Calculated properties

With SevenNet-l3i5 (machine-learned potential), we obtain for HfSiO4 [F-43m, #216] a conventional cell volume (24 atoms) of 561.2 Å³. Calculations on Fe2N [Pbcn] with PET-OMat-S (machine-learned potential) yield a conventional cell volume (12 atoms) of 110.9 Å³. With Stillinger-Weber (force field), we obtain for CdZn3SeS2Te [Imm2, #44] a conventional cell volume of 767.0 Å³, a number of formula units Z of 4 and a volume per atom of 23.97 Å³. Calculations on YFeCo2 [R-3m, #166] with DFT-PBE yield a conventional cell volume (hexagonal axes) of 535.0 Å³ and a number of atoms in the cell of 36. Calculations on C20H12N4NiS8 [P-1] with r2SCAN+D3(BJ) yield a conventional cell volume of 560.0 Å³, a number of formula units Z of 1 and a volume per atom of 12.44 Å³. With DFT-r2SCAN, we obtain for TaNbSn [I4mm, #107] a conventional cell volume of 114.4 Å³ and a number of atoms in the cell of 6. With r2SCAN+D3(BJ), we obtain for Cd2SnGeS6 [R3, #146] a conventional cell volume (hexagonal axes) of 629.1 Å³, a number of formula units Z of 3 and a volume per atom of 20.97 Å³. With DFT-r2SCAN, we obtain for KInO2 [R3m] a conventional cell volume (hexagonal axes, 12 atoms) of 175.7 Å³. With DFT-PBEsol, we obtain for MgCd3Zn2Se6 [P3m1, #156] a conventional cell volume of 310.9 Å³ and a number of formula units Z of 1. Calculations on Li2MnH4 [Fd-3m, #227] with DFT-r2SCAN yield a conventional cell volume of 490.0 Å³ and a number of formula units Z of 8. Calculations on C16H13BrN2O2 [P-1, #2] with r2SCAN+rVV10 yield a conventional cell volume of 680.7 Å³ and a number of formula units Z of 2. With PET-OMat-S (machine-learned potential), we obtain for Ta3Mo2Co [P4/mmm, #123] a conventional cell volume of 96.53 Å³, a number of atoms in the cell of 6 and a volume per atom of 16.09 Å³. With SevenNet-l3i5 (machine-learned potential), we obtain for RuRh3Co2 [C2/m, #12] a conventional cell volume of 158.2 Å³, a number of formula units Z of 2 and a volume per atom of 13.18 Å³. With DFT-r2SCAN, we obtain for Ta3W2Ru [P4/mmm] a conventional cell volume (Z = 1) of 98.82 Å³. Calculations on Na2Au [I4/mcm, #140] with DFT (LDA) yield a conventional cell volume of 278.4 Å³, a number of atoms in the cell of 12 and a volume per atom of 23.20 Å³. Calculations on K2TlNp2O7 [P-1, #2] with r2SCAN+U yield a conventional cell volume of 408.5 Å³ and a number of atoms in the cell of 24.